Dy2S3 in R-3c by DFT-r2SCAN => cell volume (hexagonal axes, Z = 6) 756.6 Å³, volume per atom 25.22 Å³
CoHgC4N4Se3S in P1 by DFT-r2SCAN => unit-cell volume (Z = 1) 304.5 Å³
ordered Si0.5Ge0.5 in P-4m2 by SCAN => unit cell volume (8 atoms) 169.2 Å³
WPt3 in R-3m by DFT-r2SCAN => cell volume (hexagonal axes) 184.4 Å³, number of atoms in the cell 12, volume per atom 15.37 Å³